First-principles data

BaRu2O6 in No. 55, (100)-oriented surface, slab thickness = 6.0 Å by PBEsol+DMFT → γel 19.971 mJ/(mol K²)
RhPt4 in No. 166 by PBEsol+DMFT → γel 25.805 mJ/(mol K²)